tetragonal lead tin telluride (PbSnTe2) (P4/mmm, #123), n-type conduction by r2SCAN with spin–orbit coupling (remark: The undoped crystal's own electrons and holes change the coefficient by 10 μV/K or more up to 10¹⁹ per cm³ at 300 K, up to 10¹⁹ at 600 K and up to 10²⁰ at 900 K, and the second set's often at heavier doping and lower temperature too. Those values, of which some even have their sign reversed, hang on the gap, and on giving electrons and holes the same relaxation time. r2SCAN usually makes a gap too narrow. HSE06 gives these bands a gap of 0.04 eV) -> 600 K Seebeck coefficient when doped to 1e+19 carriers per cubic centimeter -48 μV/K, 600 K Seebeck coefficient when doped to 1e+20 carriers per cubic centimeter -87 μV/K, 600 K Seebeck coefficient when doped to 1e+21 carriers per cubic centimeter -76 μV/K